Simulation summary

Within r2SCAN+rVV10, KAgHgSe₂ [C2/m] is found to have a volume of 28 Å³ per atom.

Within r²SCAN, Sc₄Au₄Sn₃Ge [P4̄3m] is found to have a theoretical band gap of 0.3 eV.